crystal, space group, case, method, remark, formation energy from the elements [eV atom⁻¹]
PtPd2Ba4, "I-42d, No. 122", -, r2SCAN meta-GGA, -, -0.61
BiCs3O4, "P-1, No. 2", -, r2SCAN meta-GGA, -, -1.39
MoTiP2, "P6_3/mmc, No. 194", -, DFT-LDA, -, -1.03
Ti2ZrSe6, "C2/m, No. 12", "nanosheet, 1 layer", r2SCAN+D3(BJ), -, -1.28
Au5Y, "F-43m, No. 216", -, optPBE-vdW, doubtful: it includes the strain energy of another functional's geometry, -0.45
BiAg2SrBaSb, "Imm2, No. 44", -, DFT-LDA, doubtful: it includes the strain energy of another functional's geometry, -0.72
Sc3BiS6, "P2_1/m, No. 11", -, r2SCAN meta-GGA, -, -1.71
Au2Zr8InMg, "I4/mmm, No. 139", -, optB88-vdW, doubtful: it includes the strain energy of another functional's geometry, -0.29
Al2Zn3Te6, "R3, No. 146", -, r2SCAN+rVV10, -, -0.53
ZrHf3MgNa, "P-3m1, No. 164", -, r2SCAN meta-GGA, -, 0.05
YTi2Mn3, P4/mmm, -, r2SCAN meta-GGA, doubtful, -0.08
ZnAl3Ru6Ta2, "I4mm, No. 107", -, DFT (PBEsol), -, -0.52
Ag2SiTe3, "Imm2, No. 44", -, DFT-LDA, doubtful: it includes the strain energy of another functional's geometry, 0.03
Sr5GeP2, "C2/c, No. 15", -, HSE06 hybrid DFT, -, -0.94
Cr4NiZnS8, "F-43m, No. 216", -, r2SCAN meta-GGA, -, -0.98
Ir2LaAs2, "P4/nmm, No. 129", -, r2SCAN meta-GGA, -, -0.89